Calculated properties

Calculations on Mo2Ta2S7Se (#156) with HSE06+D3(BJ) yield a calculated VBM–CBM gap of 0.00 eV.
With HSE06 hybrid DFT, we obtain for the arsenic–sulfur complex (AsSi–SC) in 4H-SiC a binding energy Eb (isolated defects minus complex) for (As_Si–S_C)^+3 from As_Si^+1 + S_C^+2 of -1.51 eV, a binding energy Eb (isolated defects minus complex) for (As_Si–S_C)^+2 from As_Si^+1 + S_C^+1 of -0.30 eV and a binding energy Eb (isolated defects minus complex) for (As_Si–S_C)^+1 from As_Si^+1 + S_C^0 of 1.03 eV.
With r2SCAN meta-GGA, we obtain for GaVO4 (Pnc2) a second-order elastic constant C44 of 22.9 GPa, a second-order elastic constant C55 of 87.8 GPa and a second-order elastic constant C66 of 125 GPa.
With HSE06 + spin-orbit coupling, we obtain for holes in YScN2 (R-3m) a thermopower S with 1e+18 carriers/cm³ at 900 K of 536 uV/K, a thermopower S with 1e+19 carriers/cm³ at 900 K of 455 uV/K, a thermopower S with 1e+20 carriers/cm³ at 900 K of 265 uV/K and a thermopower S with 1e+21 carriers/cm³ at 900 K of 107 uV/K.
Calculations on the barium indium selenide Ba2InSe4 (#11) with r²SCAN+rVV10 yield a bulk modulus B0 of 36 GPa.
Calculations on the lutetium gold silicide LuAuSi (#187) with r2SCAN meta-GGA (remark: metallic, and in good metals electrons carry most of the heat) yield a ratio of bulk to shear moduli (K/G) of 1.65, a longitudinal elastic wave velocity (vl) of 4.25 km s⁻¹, a vt of 2.46 km s⁻¹, an average speed of sound of 2.73 km s⁻¹, a T_Debye of 305 K and a κph,min of 0.72 W m⁻¹ K⁻¹.
With r2SCAN meta-GGA, we obtain for the palladium tin selenide Pd6Sn2Se (#189) an average imaginary part of the interband relative permittivity (800–2500 nm) of 49.
With r2SCAN meta-GGA, we obtain for the Ni-Pd-Pt compound Ni4PdPt (#47) a 450 nm reflectance of 68 %, a 550 nm reflectance of 71 %, a 633 nm reflectance of 71 % and a 650 nm reflectance of 72 %.
Calculations on GeTiN2O (#107) (at the lattice parameters of HfTiN2O) with GGA-PBEsol yield a DOS within ~0.2 eV of EF of 0.046 states/eV per atom.
With r2SCAN meta-GGA, we obtain for the lithium barium samarium sulfide LiBaSmS3 (#62) a shortest Li–S bond length of 2.39 angstrom, a shortest Sm–S bond length of 2.79 angstrom and a shortest Ba–S bond length of 3.18 angstrom.
With r²SCAN+rVV10, we obtain for Rb2CeBr6 (P21/c) an E_hull of 0.0 meV per atom, an energy of cohesion of 3.58 eV per atom and a density ρ of 4.09 g/cm^3.
Calculations on hole transport in Se2S (#4) with r²SCAN + spin-orbit coupling yield a maximum power factor divided by relaxation time at room temperature of 8.1 ×10¹⁰ W/(m K² s), a maximum power factor divided by relaxation time at 600 K of 27 ×10¹⁰ W/(m K² s) and a maximum power factor divided by relaxation time at 900 K of 46 ×10¹⁰ W/(m K² s).
Calculations on the Li-Ag-Sn compound Li6Ag3Sn (#123) with r2SCAN meta-GGA yield a density ρ of 4.78 g/cm^3, a signed distance to the hull of all other phases (positive above) of 94 meV per atom, an energy of cohesion of 2.31 eV per atom and a density of states at the Fermi level of 0.32 per eV per atom.
Calculations on a chlorine monovacancy (VCl) in actinium chloride AcCl3 (#176) with r²SCAN+rVV10 with HSE06 band edges yield a photoluminescence linewidth at room temperature for recombination of a valence-band hole with the defect in charge state 0 of 0.57 eV.
With r2SCAN meta-GGA, we obtain for the Sc-Pt-Zn compound Sc3PtZn2 (#164) a lattice parameter along the a axis of 4.671 angstrom, a cell length c of 5.734 angstrom, a density ρ of 7.061 g/cm^3 and a mean nearest-neighbour distance of 2.832 angstrom.
With r2SCAN meta-GGA, we obtain for CsCN5 (#14) a second-order elastic constant C46 of 1.9 GPa.
With r²SCAN + spin-orbit coupling, we obtain for hole transport in La3AsS6 (#36) a thermopower S with 1e+18 carriers/cm³ at 600 K of 688 uV/K, a thermopower S with 1e+19 carriers/cm³ at 600 K of 489 uV/K, a thermopower S with 1e+20 carriers/cm³ at 600 K of 292 uV/K and a thermopower S with 1e+21 carriers/cm³ at 600 K of 101 uV/K.
With HSE06 hybrid DFT, we obtain for Zn3Mg3S2Se4 (#156) (at 2 GPa) a conduction-band effective mass of 0.19 m_0.
With r²SCAN+U shifted to the HSE06 gap, we obtain for Na2CoU2(C2O4)6·4H2O (#2) a real part of the refractive index at 589 nm with the electric field 29° off the b axis of 1.66, a refractive index at 589 nm for light polarized at 47° to a of 1.69 and a refractive index n for 589 nm light polarised at 28° to the c axis of 1.75.
Calculations on the thallium niobium oxide Tl4Nb2O7 (#164) with r²SCAN+rVV10 yield a Tl 6s orbital occupancy per atom of 1.7, a centroid of the occupied Tl 6s PDOS (E_VBM = 0) of -3.08 eV, a Tl 6p orbital occupancy per atom of 0.7, a centroid of the occupied Tl 6p PDOS (E_VBM = 0) of -2.84 eV, a Nb 4d orbital occupancy per atom of 2.7 and a centroid of the occupied Nb 4d PDOS (E_VBM = 0) of -3.83 eV.
Calculations on the potassium nickel iron fluoride KNiFeF6 (#149) with r²SCAN+U shifted to the HSE06 gap yield a lowest photon energy with direct absorption coefficient α_dir ≥ 1 μm⁻¹ of 4.81 eV, a calculated onset energy in excess of the band gap Eg of 0.43 eV, a lowest photon energy with direct absorption coefficient α_dir ≥ 10 μm⁻¹ of 4.92 eV, a direct absorption coefficient at 589 nm of 0.00 per μm and a maximum theoretical PV efficiency for a 0.5-micrometer-thick absorber (direct absorption only) of 0.0 %.
Calculations on RbICl6 (C2/c) with r²SCAN+rVV10 yield an E_f of -0.86 eV per atom.
With r2SCAN meta-GGA, we obtain for the (20-1) surface of KCr5S8 (C2/m) (ending in half a plane of K over CrS) a surface LUMO depth below the bulk conduction band minimum of 0.24 eV and a mean tensile surface stress (τ11 + τ22)/2 of 0.4 N/m.
Calculations on a (012)-oriented surface of Co-Ni compound CoNi3 (#47) (outermost layer CoNi3, subsurface CoNi3) with r2SCAN meta-GGA yield a mean tensile surface stress (τ11 + τ22)/2 of 2.1 N/m.